With DFT-r2SCAN, we obtain for Ru₂Li₃O₆ (C2/m, no. 12) a density of states effective mass for electrons of 9.4 m_0, a CB effective density of states at 300 K of 7.3e+20 cm^-3, an energy of the next same-spin conduction band above the lowest conduction band of 0.05 eV, a hole effective mass mp* of 5.4 m_0, a hole DOS mass mdh of 13 m_0 and an effective density of states at the valence band edge at 300 K of 1.2e+21 cm^-3.
Calculations on C₁₀H₇NO₂ (P-1, no. 2) with r2SCAN+rVV10 yield a density of states effective mass for electrons of 5.6 m_0, a CB effective density of states at 300 K of 3.3e+20 cm^-3, an energy difference between the first and second conduction bands of 0.08 eV, a hole effective mass mp* of 7.3 m_0, a hole DOS mass mdh of 6.4 m_0 and an effective density of states at the valence band edge at 300 K of 4e+20 cm^-3.
With r2SCAN+rVV10, we obtain for BaPu2Se4 (Cmcm) a density of states effective mass for electrons of 0.73 m_0, a CB effective density of states at 300 K of 1.6e+19 cm^-3, an energy of the next same-spin conduction band above the lowest conduction band of 0.10 eV, a spin splitting between the conduction band edges of 0.20 eV, a hole effective mass mp* of 18 m_0 and a hole DOS mass mdh of 6.4 m_0.